{"formula": "Ia-3 La2O3(110) on Im-3m W(110)", "xc": "r²SCAN+rVV10", "remark": "this method missed its lab check", "out-of-plane static dielectric constant of the film material (bulk value)": 16.6, "optical permittivity ε_opt of the film material (bulk crystal, along the film normal)": 4.03}
{"formula": "P-3m1 Mg(OH)2(0001) on P63/mmc Ru(0001)", "xc": "r²SCAN+rVV10", "remark": "this method missed its lab check", "out-of-plane static dielectric constant of the film material (bulk value)": 4.10, "optical permittivity ε_opt of the film material (bulk crystal, along the film normal)": 2.56}